Simulation summary

According to r²SCAN+D3(BJ), a free-standing 2D crystal of GaInSeTe [#156] (2 layers) has a cleaving energy of 0.3 J/m2.
At the LDA level, a sheet of TlBr [Cmcm] (2 layers) shows a cleaving energy of 0.4 J/m2.